Sr<sub>4</sub>S<sub>3</sub>Se [Pm-3m, #221] | HSE06+BSE | 589 nm refractive index with excitonic contributions included 2.382